compound; symmetry; system; theory; remark; result
AgBiO2; #11; -; r²SCAN+rVV10 and r²SCAN; -; "Fröhlich α (electrons) 1.25; polaron binding energy for electrons 55 meV; polaron-renormalized electron effective mass 0.60 m_0; mean longitudinal optical phonon energy 43 meV"
indium titanate; #62; antisite In on the Ti sublattice (In_Ti); r²SCAN with HSE06 band edges; -; "ZPL of the conduction-band-to-defect transition (initial charge state 0) 2.63 eV; mean phonon energy of the q → q − 1 electron-capture transition with q = 0 47 meV; lower limit on the Huang–Rhys factor for electron capture by a center of charge 0 21.9; classical barrier for nonradiative electron capture in the 0 charge state 0.63 eV; vertical emission energy for radiative electron capture by the 0 state 1.61 eV"
KSr(CO3)F; P-6m2; -; r²SCAN + SOC; -; "energy separation of the spin-split valence bands 0.00 meV; conduction band spin-splitting energy 0.00 meV"
Tl2Cu2Hf3Se8; C2/m; -; HSE06 with spin-orbit coupling where it matters, at 300 K; -; hole density-of-states effective mass (HSE06) 1.25 m_0
LaFeAl9; #194; -; r2SCAN meta-GGA; -; "stiffness coefficient c11 106 GPa; stiffness coefficient c12 82.0 GPa; stiffness coefficient c13 65.9 GPa; stiffness coefficient c33 186 GPa; stiffness coefficient c44 60.4 GPa"
Rb2CaEuSb2; #115; evaluated at temperature T = 300 K; r²SCAN+rVV10; -; "lattice thermal conductivity κL of an individual 100 nm crystallite along the a axis 0.84 W/(m·K); κL along b in a single 100 nm grain 0.84 W/(m·K); single-grain lattice thermal conductivity κl (c axis, 100 nm grain) 0.56 W/(m·K)"
WTaRuNi; #47; -; HISS; -; V/N 14.1 Å3/atom
Ra2GdSbO6; Fm-3m; -; r2SCAN meta-GGA; -; "computed direct gap Eg^dir 4.29 eV; computed band gap with SOC 4.29 eV"
CaHOBr; #186; -; GGA-PBEsol; -; V/N 16.8 Å3/atom
Ti5Os4Be; P4/mmm; -; r2SCAN meta-GGA; -; "real dielectric function ε1(633 nm) 28; ε2 at 633 nm 30"
magnesium gallium selenide; #166; -; r²SCAN+rVV10; -; "magnitude of e²qQ/h at the Ga site 26.1 MHz; maximum gallium nuclear quadrupole resonance (NQR) frequency 13.1 MHz"
LuScZnIn; #139; biaxial ε∥ = -3%, (110) plane; PET-MAD-S 1.6 (machine-learned potential); without LO-TO splitting; highest phonon wavenumber at q = 0 (without LO–TO splitting) 205 1/cm
Zn2Al2S5; #5; -; r2SCAN meta-GGA; -; "modulus of elasticity in shear 32 GPa; E 81 GPa"
ordered SnS0.5Te0.5; #31; -; r²SCAN+rVV10; without LO-TO splitting; highest phonon wavenumber at q = 0 (without LO–TO splitting) 262 1/cm
AgSiBO4; #82; -; r2SCAN meta-GGA; -; "ab-plane effective electron mass 0.50 m_0; effective electron mass in the c direction 0.54 m_0"
Pd5AgGe; #123; -; r2SCAN meta-GGA; -; "L* 80; CIELAB red-green coordinate a* 0.00; colour coordinate b* 4; C* value in CIELAB color space 4"
Ca7Al10; #166; -; r2SCAN meta-GGA; metallic, and in good metals electrons carry most of the heat; "bulk-to-shear modulus ratio 1.51; longitudinal acoustic velocity 6.24 km/s; shear sound velocity 3.70 km/s; mean sound speed 4.10 km/s; Debye temperature θD 421 K; amorphous limit of the lattice thermal conductivity 0.90 W/(m·K)"
Mg2ZnSnF8; #65; -; r2SCAN meta-GGA; -; "Fröhlich α (electrons) 4.66; polaron binding energy for electrons 247 meV; polaron-renormalized electron effective mass 2.5 m_0; Frohlich coupling strength for holes 8.59; mean longitudinal optical phonon energy 50 meV"
RbIF6; R-3; -; DFT-LDA; -; computed direct band gap 4.037 eV
Sb3AsTe6; P21/m; -; the study of doping limits (r²SCAN+rVV10, against HSE06's band edges); -; Fermi-level limit for hole doping, measured upward from the top of the valence band -0.12 eV
CaSnS2F; #129; -; r²SCAN + SOC; The undoped crystal's own electrons and holes change the coefficient by 10 μV/K or more up to 10²¹ per cm³ at 300 K, up to 10²¹ at 600 K and up to 10²¹ at 900 K, and the second set's often at heavier doping and lower temperature too. Those values, of which some even have their sign reversed, hang on the overlap, and on giving electrons and holes the same relaxation time. r2SCAN can close a real gap; "thermopower of the undoped material at 300 K assuming DOS-proportional scattering -1 uV/K; thermopower of the undoped material at 600 K assuming DOS-proportional scattering -1 uV/K"
Ti3V; Cmcm; -; r2SCAN meta-GGA; -; "average atomic basin volume of titanium from Bader analysis 15.5 Å³; average atomic basin volume of vanadium from Bader analysis 20.8 Å³"
MgHfTiO5; #36; biaxial ε∥ = +1.6%, (001) plane; r2SCAN meta-GGA; -; "a 3.924 Å; lattice constant b 10.15 Å; c-axis lattice parameter 10.04 Å; theoretical density 5.493 g cm⁻³; mean NN distance 1.957 Å; smallest first-neighbour distance of hafnium 1.992 Å"
InGaPAs; P3m1; -; GGA-PBEsol; -; softest optical mode frequency at q = 0 (negative if unstable) 33.28 1/cm
RuRhAl4; #65; -; r2SCAN meta-GGA; -; V/N 13.8 Å3/atom
2H-MoS2; P63/mmc; -; r²SCAN + SOC; The undoped crystal's own electrons and holes change the coefficient by 10 μV/K or more up to 10¹⁸ per cm³ at 900 K, and the second set's often at heavier doping and lower temperature too. Those values hang on the gap, and on giving electrons and holes the same relaxation time. r2SCAN usually makes a gap too narrow. HSE06 gives these bands a gap of 1.46 eV; 900 K thermoelectric power (TEP) without doping -45 uV/K
La3MgRh; #12; -; r2SCAN meta-GGA; -; V/N 30.1 Å3/atom
Pb3SnTe4; #221; -; HSE06 + SOC; -; "thermopower of the undoped material at 300 K assuming DOS-proportional scattering -32 uV/K; thermopower of the undoped material at 600 K assuming DOS-proportional scattering -16 uV/K; thermopower of the undoped material at 900 K assuming DOS-proportional scattering -19 uV/K"
Hf2Ni2Zn3; #12; -; r2SCAN meta-GGA; -; "stiffness coefficient c11 209 GPa; stiffness coefficient c12 118 GPa; stiffness coefficient c13 98.8 GPa; stiffness coefficient c22 212 GPa; stiffness coefficient c23 114 GPa; stiffness coefficient c33 211 GPa"
Ba2Pt3O8; #12; -; r2SCAN meta-GGA; -; energy separation between the two highest valence bands 0.49 eV
Lu2Si2O7; C2/m; at 3 GPa; MGGAC; -; reciprocal of the direction-averaged inverse hole effective mass 2.812 m_0
ErCoC2; #38; -; r2SCAN meta-GGA; -; "unscreened free-carrier plasma energy ħω_p 2.34 eV; smallest eigenvalue of the unscreened plasma frequency tensor 2.06 eV; lowest plasmon frequency 17.93 eV; solar absorptivity of the opaque material 56 %; T_vis of a 10 nm film 39 %; bandwidth of hyperbolic dispersion 0.48 eV"